Task: estimate the HSE result for hexagonal Cd(OH)Cl (space group P6$_3$mc).
Answer: calculated smallest direct band-gap energy E$_g$,dir 4.06 eV and calculated band gap with SOC 4.06 eV

Task: estimate the HSE result for Tb2CI2 (space group P-3m1) (remark: 4f levels left out).
Answer: calculated smallest direct band-gap energy E$_g$,dir 1.41 eV

Q: What does r²SCAN give for CaPt(BO3)2 (space group R-3)?
A: The calculated smallest direct band-gap energy E$_g$,dir is 2.91 eV and the calculated band gap with SOC is 2.72 eV.

Q: What does HSE give for monoclinic RbMn$_3$O$_6$ (space group C2/m)?
A: The calculated smallest direct band-gap energy E$_g$,dir is 2.70 eV.

Q: What does HSE06+D3 give for tetragonal SiSe$_2$ (space group I$\bar{4}$2d)?
A: The calculated smallest direct band-gap energy E$_g$,dir is 3.03 eV, the ρ is 4.25 g/cm³ and the energy relative to the most stable decomposition products is 5 meV atom⁻¹.
In experiments on SiSe2 (Ibam), the density is 3.65 g/cm³.

Task: estimate the HSE result for monoclinic Na$_2$BiSbS$_4$ (space group P2/m).
Answer: calculated smallest direct band-gap energy E$_g$,dir 1.93 eV, calculated band gap with SOC 1.35 eV and calculated minimum vertical band gap in the presence of SOC 1.60 eV

Q: What does B3LYP give for monoclinic Na$_2$Zn$_3$(SeO$_3$)$_4$ (space group C2/c)?
A: The calculated smallest direct band-gap energy E$_g$,dir is 5.54 eV.

Task: estimate the HSE result for trigonal CeYO$_2$S (space group P3m1).
Answer: calculated smallest direct band-gap energy E$_g$,dir 2.70 eV